cubic Gd2BaSe4 [Fd-3m] / r2SCAN meta-GGA / unit cell volume (Z = 8): 1944 Å³ / volume per atom: 34.71 Å³
trigonal Pt9TiHf2 [P-3m1] / HSE06 hybrid DFT / unit cell volume: 188.0 Å³ / number of atoms in the cell: 12
tetragonal W2TeO9 [P4/mmm] / PET-OMAD-S (machine-learned potential) / unit cell volume (12 atoms): 169.9 Å³
rhombohedral RhNaSe2 [R-3m] / PET-OMat-S (machine-learned potential) / unit cell volume (hexagonal axes): 251.0 Å³ / number of formula units Z: 3